At the r2SCAN meta-GGA level, NaPb3 (Pm-3m) shows a volume of the conventional unit cell of 117.2 Å³ and a number of atoms in the cell of 4. According to r2SCAN meta-GGA, Cu3IrH6 (R-3m) has a volume of the conventional unit cell (hexagonal axes) of 298.8 Å³, a number of atoms in the cell of 30 and a volume per atom of 9.960 Å³. At the MS2 level, inverse Heusler Fe2CoSi (F-43m) shows a conventional cell volume of 171.0 Å³ and a number of formula units Z of 4. At the r²SCAN+rVV10 level, Th3As4 (Pnma) shows a volume of the conventional unit cell (28 atoms) of 753.2 Å³.